Computed values

r2SCAN meta-GGA run on CsCl-type CdLu finished: cell volume V = 48.36 Å³, number of formula units Z = 1
r2SCAN meta-GGA run on trigonal CuNiP2 (P-3m1) finished: cell volume V (4 atoms) = 53.04 Å³, volume per atom = 13.26 Å³